First-principles data

Compound	Symmetry	Theory	Result
NaMg(SO4)2	P-3m1	HSE06	sizes of the largest moments within atomic spheres (O) 0.19 μB
Cu6CrO8	Fm-3m	HSE06	sizes of the largest moments within atomic spheres (Cr) 2.11 μB; sizes of the largest moments within atomic spheres (Cu) 0.69 μB; sizes of the largest moments within atomic spheres (O) 0.12 μB